Crystal & Symmetry & Theory & Result \\
\hline
ordered Sn1.5Ge0.5SiN4 & No. 6 & PBEsol & unit-cell volume 188.1 Å³; number of atoms in the cell 14; volume per atom 13.43 Å³ \\
C7H4N2F2 & No. 2 & r2SCAN+rVV10 & unit-cell volume (Z = 2) 312.9 Å³ \\